DFT results

* Ba7Rh3 (P6_3mc): DFT-r2SCAN conventional cell volume 758.2 Å³, number of formula units Z 2, volume per atom 37.91 Å³
* Ra2ZnSO6 (Fm-3m): HISS unit cell volume 497.9 Å³, number of atoms in the cell 40